## cubic Co2VSi in Fm-3m
r²SCAN results
volume: 11 Å³ per atom

## tetragonal ZrTi4Cu in P4/mmm
r²SCAN results
volume: 17 Å³ per atom